First-principles data

crystal  space group  functional  real permittivity ε′ at 633 nm  imaginary permittivity ε″ at 633 nm
hexagonal Sc3NiRh2Ga3  P-62m  r2SCAN  2.9  14
Nb2Co2Al  P4/mbm  r2SCAN  5.9  36
HfZr2C2  Immm  r2SCAN  1.7  15
rhombohedral BaPtAgIn  R3m  r2SCAN  -5.7  7.0
cubic ScNiRuGa  F-43m  r2SCAN  0.41  15
Mg2IrAu  Fm-3m  r2SCAN  -11  14
tetragonal NbRh5Ga4  P4/mmm  r2SCAN  2.7  19
monoclinic Au3Sn2Sb2  C2/m  r2SCAN+rVV10  -16  29
hexagonal Hf3Ti3CoTe2  P-62m  r2SCAN  -2.6  21
monoclinic Ca2AuAs2  C2/m  r2SCAN  10  14
orthorhombic TiGa2  Cmmm  r2SCAN  6.3  23
BaPdCu2Ga4  R-3m  r2SCAN  -1.1  15
monoclinic Rb3Pb2CeS6  C2/m  r2SCAN+rVV10  6.9  2.5
SrMg3Cu  Pm-3m  r2SCAN  -4.4  24
orthorhombic La2NiRh2  Cmce  r2SCAN  4.0  25
Ca3AgGa3Si2  P-62m  r2SCAN  8.1  35
orthorhombic Y4Ni3Rh  Pmm2  r2SCAN  -5.3  22
hexagonal Nb3V2Si3  P63/mcm  r2SCAN  1.6  24
tetragonal MnPt2Cu  P4/mmm  r2SCAN  -0.65  23
tetragonal Nb9Pt4Ge  I4/mcm  r2SCAN  -3.3  33
cubic MgPtAuIn  F-43m  r2SCAN  -6.5  18
orthorhombic Hf2RhPt  Pmc21  r2SCAN  6.3  16
orthorhombic lanthanum nickel carbide (LaNiC2)  Amm2  r2SCAN  3.8  11
tetragonal Y3NbPd12  P4/mmm  r2SCAN  7.1  27
orthorhombic Ca2Au3In4Ge2  Cmmm  r2SCAN  -3.4  18